Calculated properties

| formula | space group | method | result | measured |
|---|---|---|---|---|
| dicesium dimolybdate | C2/c | DFT (r2SCAN) | density 3.92 g/cm³; energy of cohesion 5.19 eV atom⁻¹ | - |
| ZrTi$_2$O$_6$ | Imma | DFT (r2SCAN) | density 4.65 g/cm³; E$_{compound}$ − E$_{competing}$ phases 50 meV/atom; energy of cohesion 6.98 eV atom⁻¹ | ZrTi2O6 (srilankite, Pbcn): density 4.77 g/cm³ |
| TiTaCu$_2$ | P$\bar{6}$m2 | DFT (PBEsol) | enthalpy of formation 0.2 eV atom⁻¹ | - |
| Mg$_2$ZrBr$_6$ | P3m1 | hybrid DFT (HSE06) | calculated band gap 1.6 eV | - |